First-principles data

| Formula | Symmetry | System | Theory | Remark | Result |
|---|---|---|---|---|---|
| tetragonal MgIn | I4_1/amd | - | r2SCAN meta-GGA | - | optical dielectric constant (real part, 633 nm) -39; ε″(633 nm) 27 |
| BaZnOS (010) on top of orthorhombic perovskite BaTiO3 (100) | - | - | r²SCAN+rVV10 | - | W_sep 0.62 J/m^2; shortest interatomic distance across the interface 2.60 angstrom; dipole-induced potential shift at the interface -0.38 eV |
| triclinic CrV(PO4)2F2 | P-1 | - | r²SCAN+U | - | magnitude of the V quadrupole coupling constant 10.3 MHz; highest pure quadrupole resonance frequency of vanadium 2.19 MHz; electric field gradient V_zz at P -4.07 ×10²¹ V/m²; EFG asymmetry parameter η at the P site 0.63; electric field gradient V_zz at F 12.5 ×10²¹ V/m²; EFG asymmetry parameter η at the F site 0.28 |
| K2PbBe2F8 | R-3m | (11-20) surface, against: GaAs | r²SCAN+rVV10 | the crystal distorts in a learned potential | surface IE (semilocal DFT) 8.41 eV; semilocal electron affinity χ = E_vac − E_C 2.32 eV |
| rhombohedral Sr2Mg15Ag2 | R-3m | - | r2SCAN meta-GGA | - | optical dielectric constant (real part, 633 nm) -20; ε″(633 nm) 15 |
| TlMg5Cd2AlSe8 | P21/m | - | r2SCAN meta-GGA | - | computed bandgap energy 1.72 eV |
| triclinic Mo2TcSe4 | P-1 | - | r2SCAN meta-GGA | - | distance between the nearest molybdenum and selenium atoms 2.49 angstrom; distance between the nearest technetium and selenium atoms 2.54 angstrom |
| cubic Sr6Mg2N | Fm-3m | (100) surface, Sr termination above 2 Mg | r2SCAN meta-GGA | - | electron work function 2.64 eV |
| trigonal BiRu2O6 | P-31m | - | r2SCAN meta-GGA | - | formation energy from the elements -1.17 eV/atom |
| monoclinic C2H10Cl2N2 | P2_1/c | - | r²SCAN+rVV10 | - | bulk elastic modulus 22 GPa |
| Ruddlesden-Popper Ba3Zr2S7 | P4_2/mnm | - | r²SCAN+rVV10 | - | formation energy from the elements -2.21 eV/atom |
| Pd2ZnAl | Fm-3m | - | r2SCAN meta-GGA | - | partial DOS of Pd 4d states at E_F per eV and Pd atom 0.24; partial DOS of Zn 3d states at E_F per eV and Zn atom 0.009; partial DOS of Al 3p states at E_F per eV and Al atom 0.48 |
| orthorhombic BaNdGaO4 | P2_12_12_1 | N at the O position, Wyckoff position 4a (0.16, 0.75, 0.47) | r²SCAN with HSE06 band edges | - | FWHM at 300 K of the luminescence from electron capture by a centre of charge 0 0.58 eV |
| tetragonal BeZnSn2As4 | I-4 | Zn antisite on the Sn site, 2b (0 0 0.5), allowed μ_i giving the lowest defect E_form | r²SCAN with HSE06 band edges | further charges may be stable | formation energy with the Fermi level at midgap 0.22 eV |
| tetragonal Sr3Cu2Sc2O5S2 | I4/mmm | conduction electrons | HSE06 + spin-orbit coupling | - | Seebeck coefficient α for a doping density of 1e+18/cm³ at 600 K -462 uV/K; Seebeck coefficient α for a doping density of 1e+19/cm³ at 600 K -269 uV/K; Seebeck coefficient α for a doping density of 1e+20/cm³ at 600 K -105 uV/K |
| monoclinic ZrTa5 | P2/m | - | DFT (PBEsol) | - | atomic volume 18.3 Å^3/atom |
| orthorhombic ZrV10O16 | C222 | - | r²SCAN+U | - | atomic volume 11.4 Å^3/atom |
| AgCuPtF6 | P42nm | - | r²SCAN+U | - | mean atoms-in-molecules (AIM) charge on Ag 0.87 e; mean atoms-in-molecules (AIM) charge on Cu 0.98 e; mean atoms-in-molecules (AIM) charge on Pt 1.92 e; mean atoms-in-molecules (AIM) charge on F -0.63 e |
| hexagonal LaY2Al6 | P6/mmm | - | r2SCAN meta-GGA | - | partial DOS of La 5d states at E_F per eV and La atom 0.76; partial DOS of La 4f states at E_F per eV and La atom 0.080; partial DOS of Y 4d states at E_F per eV and Y atom 0.75; partial DOS of Al 3p states at E_F per eV and Al atom 0.24 |
| rhombohedral Rb3Tl3GeI8 | R-3m | - | r²SCAN+rVV10 | - | energy above the convex hull 47 meV/atom; cohesive energy (E_coh) 2.68 eV/atom; volumetric mass density 4.62 g/cc; energy of formation including the spin-orbit interaction -0.953 eV/atom |
| calcium ferrite-type SrIn2O4 | - | Mg at the In position, Wyck. 4c, x/a = 0.07, y/b = 0.25, z/c = 0.39 | r²SCAN with HSE06 band edges | - | E(0/−) - E_VBM 1.07 eV; E_CBM - E(0/−) 2.39 eV |
| TiMnSi2 | Pbam | (100) surface | r2SCAN meta-GGA | - | surface formation energy 2.01 J/m^2 |
| orthorhombic Sc3Fe2Si3 | Cmcm | - | r2SCAN meta-GGA | - | computed bandgap energy 0.00 eV |
| tetragonal YRhInAl4 | P4/mmm | - | r2SCAN meta-GGA | - | volume-normalized absorption cross section of a small nanosphere in water (400–700 nm) 14 μm²/μm³; volume-normalized absorption cross section of a small nanosphere in water (700–1350 nm) 6.5 μm²/μm³ |